DFT results

According to r2SCAN, Ba16Cu15GaO24 (space group Cm) has a net moment m per formula unit of 0.00 μB.